ZnNi2La2 in Immm was studied in r2SCAN, where its superconducting critical temperature T_c at μ* = 0.10 equals 4.4 K and its superconducting critical temperature T_c at μ* = 0.16 equals 2.5 K.

Ga vacancy hopping in CuAu-ordered GaAs0.5P0.5 (ion charge: 3, path: the easiest that leads in all three directions) was studied in r²SCAN on a learned potential's paths, where its activation energy for migration in all three dimensions equals 2.27 eV.